Formula; Space group; Theory; Remark; Result
CuAu₆Zn₂; P4₂/mnm; r²SCAN; -; total spin moment 0.00 μB per formula unit
La₂CoN; P-3m1; r²SCAN; the magnetic order is undecided; total spin moment per formula unit 0.46 μB
Ge₃SiO; P3; r²SCAN; -; net moment per formula unit 0.00 μB
TiCo5; F-43m; LDA; another spin order may be lower; total magnetic moment 5.54 μB per formula unit
BaYFe₂O₅; P4/mmm; r2SCAN+U; -; magnetic moment 0.00 μB per formula unit
Pd₂W₂Mo₃N₃; P3m1; r²SCAN; -; magnetic moment 0.00 μB/formula unit
Li₃V₆O₁₆; Pm; r²SCAN; the magnetic order is undecided; net moment per formula unit 1.0 μB
MnSb2F12; P-1; r2SCAN+rVV10; other calculations of this phase find no net moment; magnetic moment 5.00 μB per formula unit
ScTi₂Co₂; P4/mbm; r²SCAN; -; magnetic moment 0.00 μB/formula unit
Th₃Pt₃Sb₄; I-43d; r²SCAN; -; total magnetic moment 0.00 μB/formula unit
CsBi₂F₇; C2/m; r²SCAN; -; magnetic moment 0.00 μB per formula unit
MnCo₄Al₅; P4/mmm; HSE; other calculations of this phase find no net moment; magnetic moment 5.67 μB/formula unit
BaPdO₂; Cmcm; r²SCAN; -; magnetic moment 0.00 μB/formula unit
Na₂CaOs₄P₄; I4/mmm; r²SCAN; -; total magnetic moment 0.00 μB/formula unit
Sc2MgMn; P4/mmm; r²SCAN; -; total spin moment per formula unit 2.81 μB
Hf3S; I-4; r2SCAN+rVV10; -; total spin moment 0.00 μB/formula unit
Al3BC3; P63/m; r²SCAN; -; magnetic moment 0.00 μB/formula unit
MnBr2; P63mc; rev-vdW-DF2; another spin order may be lower; magnetic moment 5.00 μB/formula unit
VCoNiGa; I-4m2; r²SCAN; -; magnetic moment 2.98 μB/formula unit
RuO(SeO₃); C2/m; r2SCAN+rVV10; -; net magnetic moment 0.00 μB/formula unit
Co₇Pt; P-6m2; r²SCAN; -; net magnetic moment 13.04 μB per formula unit
BN; Fmm2; r2SCAN+rVV10; -; total magnetic moment 0.00 μB/formula unit
Li3Os3PdO8; R-3m; LDA+U; another spin order may be lower; magnetic moment 3.13 μB per formula unit
Li5CrCl8; Cmmm; r²SCAN; the magnetic order is undecided; total spin moment 3.00 μB per formula unit